First-principles data

## SbBO3 in P21/c, T/K = 600
r²SCAN+rVV10 results
frequency ω at which the normalized cumulative κ_L of 100 nm grains reaches 50%: 54 1/cm
frequency ω at which the normalized cumulative κ_L of 100 nm grains reaches 90%: 418 1/cm